First-principles data

At the DFT-r2SCAN level, cubic HgPbRb2F6 [Fm-3m] shows an enthalpy of formation of -2.4 eV per atom.
According to a learned potential, Si0.78Al0.22ON0.59 glass has a specific mass of 2.677 g/cm³, an atomic density (N) of 80.178 atoms/nm³ and a cation coordination number (average) of 4.033.
According to DFT-r2SCAN, hexagonal Sn2Rh3Ca [P6mm] has a Ca-site Vzz of 5.07 ×10²¹ V/m², a calcium electric field gradient (EFG) asymmetry parameter of 0.00, an abs(CQ) for Ca of 5.00 MHz, a highest zero-field quadrupole resonance frequency of the Ca nuclei of 1.07 MHz, a Rh-site Vzz of 4.72 ×10²¹ V/m² and a rhodium electric field gradient (EFG) asymmetry parameter of 0.66.
According to DFT-r2SCAN, tetragonal PdAgF4 [I4/mcm] has a plasma frequency ωp of 0.73 eV, an rms electron group velocity at EF of 0.75 ×10⁵ m/s, a resistivity–mean free path product (ρλ) of 75.4 ×10⁻¹⁶ Ω m², a lowest free-carrier plasma energy of 0.63 eV, a maximum plasma frequency of 0.89 eV and a ρλ product along the best axis of 54.6 ×10⁻¹⁶ Ω m².
According to r²SCAN+rVV10 shifted to the HSE06 gap, C22H16Cd3N30S6 [P-1] has an optical absorption edge at 1 μm⁻¹ (direct transitions only) of 4.73 eV, a calculated absorption onset energy minus bandgap of 0.17 eV, an optical absorption edge at 10 μm⁻¹ (direct transitions only) of 4.99 eV, an α_dir(589 nm) of 0.00 per μm and an ideal solar cell efficiency for a 0.5 μm thick absorber with direct absorption only of 0.0 %.
According to GW (G₀W₀@HSE06), Ag2HgSnSe3S [Cm] has a quasiparticle renormalization factor Z at the VBM of 0.74 and a QP renormalization factor Z_CBM of 0.77.
According to DFT-HSE06, rhombohedral Zr7Ca2O16 [R-3] has a calculated Eg (direct) of 5.62 eV and a calculated electronic band gap Eg with SOC included of 5.49 eV.
According to r²SCAN+rVV10, orthorhombic MgSrBaSbP [Cmc21] (absolute temperature 300 K) has a κL along a in a single 100 nm grain of 3.1 W/(m·K), a b-axis lattice thermal conductivity of a single 100 nm grain of 1.1 W/(m·K) and a grain-interior phonon thermal conductivity parallel to c at 100 nm grain size of 1.6 W/(m·K).
According to DFT-r2SCAN, CaCu2SiSe4 [I-42m] has a refractive index n⊥ for polarisation normal to c of 2.664 and a refractive index nc (E ∥ c) of 2.603.
At the DFT-r2SCAN level, orthorhombic RhNiSe4 [Pca21] shows a magnetic moment per atom of 0.0 Bohr magnetons per atom.
At the r²SCAN+rVV10 level, KZn2TlSb2 [P-3m1] shows an energy above hull (E_hull) of 17 meV/atom, a cohesive energy per atom of 2.30 eV per atom, a volumetric mass density of 5.77 g/cm³ and a heat of formation with spin-orbit effects included of -0.248 eV per atom.
According to r²SCAN+rVV10, monoclinic PaPdBr6 [C2/m] has a spacing between the uppermost valence band and the next one of like spin of 0.07 eV.
At the r²SCAN+rVV10, from the optical spectrum level, cubic Ni16Sc6Ge7 [Fm-3m] shows a conduction-electron plasma energy of 2.95 eV.
At the DFT-r2SCAN level, ZnInF4 [P1] (remark: signs depend on the cell's orientation) shows a clamped-ion electro-optic coefficient r61 of 0.22 pm/V, a clamped-ion electro-optic coefficient r21 of 0.02 pm/V, a clamped-ion electro-optic coefficient r13 of 0.02 pm/V, a clamped-ion electro-optic coefficient r11 of 0.13 pm/V, a clamped-ion electro-optic coefficient r41 of -0.05 pm/V and a clamped-ion electro-optic coefficient r33 of -0.14 pm/V.
According to r²SCAN+rVV10 shifted to the HSE06 gap, triclinic C14H14CdN2O5 [P-1] has an optical absorption edge at 1 μm⁻¹ (direct transitions only) of 4.68 eV, a calculated absorption onset energy minus bandgap of 0.19 eV, an optical absorption edge at 10 μm⁻¹ (direct transitions only) of 4.89 eV, an α_dir(589 nm) of 0.00 per μm and an ideal solar cell efficiency for a 0.5 μm thick absorber with direct absorption only of 0.0 %.
According to DFT-HSE06, the aluminum–zirconium complex (Al_{Hf}–Zr_{Hf}) in orthorhombic HfO2 (hafnium oxide) [Pca21] has an Eb for Al_{Hf}^0 + Zr_{Hf}^0 ⇌ (Al_{Hf}–Zr_{Hf})^0 (positive means attraction) of 0.01 eV and an Eb for Al_{Hf}^- + Zr_{Hf}^0 ⇌ (Al_{Hf}–Zr_{Hf})^- (positive means attraction) of 0.02 eV.